{"formula": "Br₆CsHgRu", "sg": "C2, No. 5", "xc": "r2SCAN+rVV10 shifted to the HSE06 gap", "theoretical excess of the optical onset over the energy gap [eV]": 0.02, "E_onset (direct absorption, α = 10/μm) [eV]": 1.90, "limiting efficiency of a 0.5-micrometre-thick solar cell based on the direct absorption spectrum [%]": 16.7}
{"formula": "ordered Mg₀.₇₅Zn₀.₂₅O", "sg": "Cm, No. 8", "xc": "DFT-r2SCAN", "n for E ∥ (θ = 34° from z, φ = 180° from x)": 1.747, "index of refraction for b-polarized light": 1.758, "n for E ∥ (θ = 56° from z, φ = 0° from x)": 1.770}
{"formula": "CeN₂Sr", "sg": "R3̄m, No. 166", "xc": "DFT-r2SCAN", "incompressibility [GPa]": 124}
{"formula": "B₂CdO₆Pb₂", "sg": "C2/m, No. 12", "xc": "DFT-r2SCAN", "mh* (∥ b) [m_e]": 0.70, "hole effective mass at 12° from the a axis [m_e]": 1.1, "mh* (12° from c*) [m_e]": 3.9}
{"formula": "RhY₂", "sg": "Pnma, No. 62", "xc": "DFT-r2SCAN", "average imaginary part of the interband relative permittivity (800–2500 nm)": 30}
{"formula": "ordered CaSe₀.₂₅S₀.₇₅", "sg": "Pm3̄m, No. 221", "xc": "the RPA on formation and cohesion (on r2SCAN's orbitals)", "RPA cohesive energy [eV per atom]": 4.50, "ACFDT-RPA formation energy [eV per atom]": -2.40}
{"formula": "Ca₃GeSe₄", "sg": "Pmm2, No. 25", "xc": "r2SCAN+rVV10", "mass-specific isochoric heat capacity at 298 K [J/(g K)]": 0.375}
{"formula": "ordered Rb₀.₇₅Li₀.₂₅Br", "sg": "R3̄c, No. 167", "case": "temperature: 300", "xc": "PET-MAD, anharmonic (SCPH), on a structure that the potential relaxed and DFT didn't", "lattice anharmonicity σ at room temperature (SCPH with a machine-learned force field, zero-point effects omitted)": 0.38}
{"formula": "MoTeS/MoSe₂ heterobilayer", "xc": "r2SCAN+rVV10 with HSE06 band edges", "remark": "this method failed a lab check: barrier for holes", "hole barrier from the bottom layer into the top layer [eV]": 0.568}
{"formula": "HPaRu₃", "sg": "Pm3̄m, No. 221", "case": "99Ru Mössbauer spectrum", "xc": "DFT-r2SCAN", "Ru Mössbauer isomer shift with respect to ruthenium metal [mm/s]": -0.22, "Ru quadrupole coupling constant [mm/s]": -0.43, "electric field gradient Vzz at Ru [×10²¹ V/m²]": -5.52, "η of the EFG at Ru": 0.00}
{"formula": "Au₁₀GaZn₆", "sg": "P3̄1m, No. 162", "xc": "DFT-r2SCAN", "Ga quadrupolar coupling constant CQ (absolute value) [MHz]": 7.69, "highest zero-field quadrupole resonance frequency of the Ga nuclei [MHz]": 3.84}
{"formula": "Ba₂F₁₀HP", "sg": "P1̄, No. 2", "xc": "r2SCAN shifted to the HSE06 gap", "index of refraction at 589 nm along a principal axis tilted 30° from b": 1.43, "n (λ = 589 nm, E at 45° to a)": 1.45, "refractive index at 589 nm at 30° to the c axis": 1.47}
{"formula": "Ag2MgGeO4", "sg": "Pc", "xc": "r2SCAN+rVV10", "mean atomic volume [Å³/atom]": 13.6}
{"formula": "MoS₄Se₂W₂", "sg": "P6̄m2, No. 187", "case": "tungsten vacancy", "xc": "r2SCAN+rVV10 with HSE06 band edges", "remark": "further charges may be stable", "number of unpaired electrons in the -3 charge state": 1}
{"formula": "Rh2ZrGa", "sg": "Fm-3m", "xc": "DFT-r2SCAN", "density of electronic states at εF [per eV per atom]": 0.79}
{"formula": "C₃FN", "sg": "P2₁/m, No. 11", "case": "3 GPa", "xc": "HLE16", "remark": "doubtful", "CBM effective mass [m_e]": 1.98}